trigonal K$_2$PtC$_2$ [P$\bar{3}$m1] by DFT-LDA -> unit-cell volume 112.0 Å³, number of formula units Z 1